compound, space group, theory, remark, result, measured
gallium fluoride (GaF3), Pnma, r2SCAN, -, E above hull 0.0 meV atom⁻¹; cohesive energy of the solid 4.27 eV per atom; mass per unit volume 4.45 g cm⁻³, "GaF3 (R-3c): cohesive energy = 4.35 eV per atom (heats of formation); GaF3 (rhombohedral, R-3c): density = 4.47 g/cm³"
Pm6CrSi2S14, P1, r2SCAN, 4f levels left out, E above hull 0.0 meV atom⁻¹; mass per unit volume 4.68 g cm⁻³; net magnetic moment excluding 4f moments 0.00 μB per formula unit, -
Ge3N4, P31c, r2SCAN, -, E above hull 0.0 meV atom⁻¹; cohesive energy of the solid 4.56 eV per atom; mass per unit volume 5.24 g cm⁻³, density = 5.25 g/cm³ (α)
CaWBO5, C2/c, r2SCAN+U, -, E above hull 110 meV atom⁻¹; mass per unit volume 5.99 g cm⁻³, -
Li2BaAsH, Cmcm, r2SCAN, -, E above hull 0.0 meV atom⁻¹; cohesive energy of the solid 2.99 eV per atom; mass per unit volume 4.01 g cm⁻³, -
DyPSe4, P-1, r2SCAN+rVV10, 4f levels left out, E above hull 0.0 meV atom⁻¹; mass per unit volume 5.26 g cm⁻³, -
iron plutonium iodide (Fe2PuI8), C2/m, r2SCAN+U+rVV10, -, E above hull 68 meV atom⁻¹; mass per unit volume 5.20 g cm⁻³; formation energy E_f calculated with spin–orbit coupling (SOC) -0.669 eV per atom, -
Tl2USb2S6, P-1, r2SCAN+rVV10, -, E above hull 44 meV atom⁻¹; cohesive energy of the solid 3.91 eV per atom; mass per unit volume 5.76 g cm⁻³; formation energy E_f calculated with spin–orbit coupling (SOC) -0.719 eV per atom, -
MgSn3Br2Cl6, C2/m, r2SCAN+rVV10, -, E above hull 85 meV atom⁻¹; cohesive energy of the solid 3.22 eV per atom; mass per unit volume 3.61 g cm⁻³; formation energy E_f calculated with spin–orbit coupling (SOC) -1.287 eV per atom, -
NaV(AsO4)(CO3), P21, r2SCAN+U, -, E above hull 80 meV atom⁻¹; mass per unit volume 2.97 g cm⁻³, -
Cs2PSe5, P-1, r2SCAN+rVV10, -, E above hull 1 meV atom⁻¹; cohesive energy of the solid 3.11 eV per atom; mass per unit volume 4.15 g cm⁻³, -
magnesium nickel oxide (Mg2NiO3), Immm, r2SCAN+U, -, E above hull 3 meV atom⁻¹; mass per unit volume 4.66 g cm⁻³, -